DFT results

According to r2SCAN meta-GGA, Sr2Y2O5 [P21/m] has a cell volume (Z = 8) of 1107 Å³ and a volume per atom of 15.37 Å³.

At the HSE06+D3 level, Hg2CdSeS2 [Cmc21] shows a cell volume (Z = 4) of 619.7 Å³ and a volume per atom of 25.82 Å³.

According to PET-OMAD-S (machine-learned potential), Mg2HgGe [Fm-3m] has a cell volume V (Z = 4) of 317.2 Å³.

According to PET-MAD-S 1.6 (machine-learned potential), CdHg₂Zn₂S₅ [R3m] has a volume of the unit cell (hexagonal axes) of 696.6 Å³, a number of formula units Z of 3 and a volume per atom of 23.22 Å³.

According to r2SCAN+U, NaCuVF7 [C2/c] has a volume of the conventional unit cell of 567.2 Å³, a number of formula units Z of 4 and a volume per atom of 14.18 Å³.

According to r2SCAN meta-GGA, CdZnTe₂ [I-42d] has a unit cell volume of 509.8 Å³ and a number of formula units Z of 4.

At the MACE-MPA-0 (machine-learned potential) level, MgNiO2 [R-3m] shows a conventional cell volume (hexagonal axes) of 116.3 Å³, a number of formula units Z of 3 and a volume per atom of 9.688 Å³.

At the DFT-LDA level, Si-I shows a cell volume V (8 atoms) of 158.0 Å³.

At the r2SCAN meta-GGA level, KMg₃ZnBi₃ [R3m] shows a unit-cell volume (hexagonal axes, 24 atoms) of 748.1 Å³.

At the vdW-DF-C09 level, In₄BP₅ [Cm] shows a unit cell volume (20 atoms) of 449.5 Å³.

At the rev-vdW-DF2 level, Zr₂AsPTeSe [Cm] shows a volume of the conventional unit cell of 257.6 Å³, a number of atoms in the cell of 12 and a volume per atom of 21.46 Å³.

At the r2SCAN+rVV10 level, ThCr2Si2-type LaCo₂Si₂ [I4/mmm] shows a unit cell volume (10 atoms) of 158.7 Å³.

According to N12, InAl₂P₂Sb [Imm2] has a unit cell volume (Z = 2) of 287.9 Å³.

According to MACE-MPA-0 (machine-learned potential), AlGaO2 [Imm2] has a volume of the conventional unit cell of 105.9 Å³ and a number of atoms in the cell of 8.

At the DFT (PBEsol) level, HfSiO₄ [F-43m] shows a cell volume (Z = 4) of 554.7 Å³.

At the SevenNet-0 (machine-learned potential) level, InAlN₂ [P3m1] shows a cell volume V of 53.21 Å³ and a number of formula units Z of 1.